compound	symmetry	system	functional	remark	result
Zr3Fe2Pd	P4/mmm	-	r2SCAN + spin-orbit coupling	-	orbital moment of Fe for c-axis magnetisation 0.037 Bohr magnetons
trigonal ErYO2Se	P3m1, no. 156	-	r²SCAN	-	electron DOS effective mass 1.0 m_e; conduction band effective density of states Nc at 300 K 2.6e+19 cm^-3; splitting between the lowest and second-lowest conduction bands 2.20 eV; mh* 0.76 m_e; density of states effective mass of holes 2.0 m_e; effective valence band density of states (300 K) 7.3e+19 cm^-3
monoclinic niobium dioxide	P21/c, no. 14	-	r2SCAN + spin-orbit coupling	The undoped crystal's own electrons and holes change the coefficient by 10 μV/K or more up to 10¹⁹ per cm³ at 600 K and up to 10²⁰ at 900 K, and the second set's often at heavier doping and lower temperature too. Those values, of which some even have their sign reversed, hang on the gap, and on giving electrons and holes the same relaxation time. r2SCAN usually makes a gap too narrow. HSE06 gives these bands a gap of 1.16 eV	intrinsic σ/τ along the most conductive axis at 300 K 0.0017 ×10¹⁸ per Ω m s; intrinsic σ/τ along the most conductive axis at 600 K 0.26 ×10¹⁸ per Ω m s; intrinsic σ/τ along the most conductive axis at 900 K 1.9 ×10¹⁸ per Ω m s; undoped electrical conductivity normalised by relaxation time τ (second principal axis, 300 K) 0.0013 ×10¹⁸ per Ω m s; undoped electrical conductivity normalised by relaxation time τ (second principal axis, 600 K) 0.21 ×10¹⁸ per Ω m s; undoped electrical conductivity normalised by relaxation time τ (second principal axis, 900 K) 1.5 ×10¹⁸ per Ω m s
AgInTe2(001) [I-42d] on top of CdS(10-10) [P63mc]	-	-	r2SCAN+rVV10 with HSE06 band edges	-	valence-band edge of AgInTe2 above that of CdS 0.62 eV; conduction-band edge of AgInTe2 above that of CdS -0.77 eV
triclinic SrFe(PO4)2	P-1, no. 2	-	r2SCAN+U	-	hole effective mass mh* at 14° to the [011] axis 10 m_e; mh* (7° from a) 17 m_e
P-4m2 CdZnTe2(112) [zincblende (110)] on F-43m HfPdSn(110), fit 2	-	-	r2SCAN+rVV10 with HSE06 band edges	-	valence-band edge of CdZnTe2 above that of HfPdSn -1.03 eV; conduction-band edge of CdZnTe2 above that of HfPdSn -0.0773 eV
monoclinic N2S3O2	C2/c, no. 15	-	r2SCAN+rVV10	-	cell volume per atom 16.6 Å^3/atom
monoclinic ordered SiSe1.5S0.5	Cm, no. 8	(100) facet, terminated by 2 Se, with 2 Si beneath, from the bulk band edges	HSE	-	surface ionization energy 6.18 eV
orthorhombic YNbRh2Bi2	Pmn21, no. 31	at 300 K	r²SCAN	-	median MFP of heat-carrying phonons 61 nm; median phonon group velocity (heat-carrying modes) 2.1 km/s; τ_median of heat-conducting phonons 26 ps
tetragonal NbV2Rh3	P4/mmm, no. 123	-	RPA@r2SCAN	-	E_f -0.42 eV atom⁻¹
orthorhombic Ag4PoSe	Amm2, no. 38	-	HSE	-	theoretical minimum direct energy gap 0.14 eV; theoretical band gap with SOC 0.00 eV
monoclinic Na3Ac2PuSe6	C2/m, no. 12	-	r2SCAN+rVV10 shifted to the HSE06 gap	-	refractive index at 589 nm for light polarized nearly perpendicular to the ab plane 2.15; refractive index at 589 nm for light polarized along b 2.28; refractive index at 589 nm for light polarized at 3° to a 2.29
Y4Ir2Au	R-3m	-	r²SCAN	-	absorptive part of the interband relative permittivity at 0.5 eV 38; absorptive part of the interband relative permittivity at 0.75 eV 28; absorptive part of the interband relative permittivity at 1 eV 24; absorptive part of the interband relative permittivity at 1.25 eV 20; absorptive part of the interband relative permittivity at 1.5 eV 19; absorptive part of the interband relative permittivity at 2 eV 17
chalcostibite copper antimony disulfide	-	-	r2SCAN+D4	-	NAC-corrected ω_max at Γ 349 1/cm
monoclinic La2CoCrO6	P21/c, no. 14	-	r2SCAN+U	-	B0 180 GPa
monoclinic Ca3Pt3Ga8	C2/m, no. 12	-	r²SCAN	-	ρλ product along the least favorable axis 41.5 ×10⁻¹⁶ Ω m²
trigonal GaGeAsSe	P3m1, no. 156	at 600 K	r2SCAN+rVV10	-	lattice thermal conductivity along the a axis 12 W/(m K); LTC along the b-axis 12 W/(m K); κ_lat (c axis) 1.1 W/(m K)
La2CuTiSe5	Cmc21	-	r²SCAN	-	E_f -1.72 eV atom⁻¹
orthorhombic Ca2LaTaN4	Pmn21, no. 31	-	r²SCAN	-	electron Fröhlich coupling constant 1.79; electron polaron binding energy 113 meV; electron polaron effective mass 1.6 m_e; Fröhlich coupling constant α for holes 2.74; polaronic binding energy of a hole 173 meV; m_pol (holes) 5.1 m_e
tetragonal Mg2Rh3In	P4/mmm, no. 123	-	r²SCAN	-	B0 141 GPa
monoclinic HfZrTiNi2Pd2As4	Pm, no. 6	-	r²SCAN	-	B0 142 GPa
BiCuO2	P21/m	holes	r2SCAN + spin-orbit coupling	The undoped crystal's own electrons and holes change the coefficient by 10 μV/K or more up to 10¹⁹ per cm³ at 900 K, and the second set's often at heavier doping and lower temperature too. Those values, of which some even have their sign reversed, hang on the gap, and on giving electrons and holes the same relaxation time. r2SCAN usually makes a gap too narrow. HSE06 gives these bands a gap of 1.75 eV	S (600 K, doping 1e+18 cm⁻³) 769 uV/K; S (600 K, doping 1e+19 cm⁻³) 572 uV/K; S (600 K, doping 1e+20 cm⁻³) 376 uV/K; S (600 K, doping 1e+21 cm⁻³) 190 uV/K
trigonal rubidium hexafluorohafnate	P-3m1, no. 164	(10-10) facet, Rb-terminated, with F beneath, from the bulk band edges	r²SCAN	-	surface ionization energy 7.90 eV
RbPuWO6	Imma	-	r²SCAN	-	separation of the two highest valence bands in the VBM spin channel 0.00 eV